LiThPt2Ga2 (space group #164); r²SCAN; bulk resistivity times mean free path along the axis where the product is largest: 18.6 ×10⁻¹⁶ Ω m²
Cd3Zn3S4Se2 (space group #156); GGA-PBEsol; theoretical electronic band gap: 1.11 eV
RbAlBiH (space group R3m); r²SCAN; me*: 0.08 mₑ
MoGe2 (space group Pnma); r²SCAN; 4d orbital population per Mo atom (occupied states): 5.5; centre of gravity of the occupied Mo 4d states with respect to the Fermi energy: -2.46 eV; 4s orbital population per Ge atom (occupied states): 1.3; centre of gravity of the occupied Ge 4s states with respect to the Fermi energy: -8.95 eV; 4p orbital population per Ge atom (occupied states): 2.6; centre of gravity of the occupied Ge 4p states with respect to the Fermi energy: -3.92 eV
Al4Si3O12 (space group #122), compare: mixture; RPBE; RPBE equilibrium volume: 9.87 Å^3/atom; RPBE enthalpy of formation ΔHf at 0 K: -2.661 eV per atom
Sr2MnI6 (space group P-31m); rVV10 (remark: doubtful); orientationally averaged effective hole mass (harmonic average): 1.102 mₑ
Sc5TiZn6 (space group #65); r²SCAN (remark: metallic, and in good metals electrons carry most of the heat); B/G: 1.82; longitudinal elastic wave velocity (vl): 5.37 km s⁻¹; transverse wave speed cT: 3.02 km s⁻¹; vm: 3.36 km s⁻¹; characteristic Debye temperature Θ: 382 K; κph,min: 0.93 W m-1 K-1
Cs2WSe4 (space group #62); r2SCAN and r2SCAN+rVV10; electronic dielectric constant: 4.40; lattice contribution to the static dielectric constant: 2.39; real part of the refractive index: 2.10; Δn: 0.057; sub-bandgap reflectance: 0.125; electronic polarizability: 32.0 Å³ per formula unit